Within PBE, AlVO$_{3}$ in #12 is found to have a total magnetic moment of 2.0 μB/formula unit.